Computed values

When Cs2Ag2TiS4 [P42/mcm] is calculated with r2SCAN+rVV10, the energy of formation is -1.20 eV per atom.